Calculated properties

[r2SCAN meta-GGA] La₂Ag₂ZnHgGa₄ (C222): unit cell volume = 419.9 Å³, number of formula units Z = 2
[MS0] InAl₂PSb₂ (Cm): volume of the unit cell (Z = 2) = 337.2 Å³